Task: estimate the r2SCAN+rVV10 result for an AgHg2InS4(1 0 1) slab [I-42m] (top layer a half layer of Ag, then S, from the bulk band edges).
Answer: surface ionization potential 5.9 eV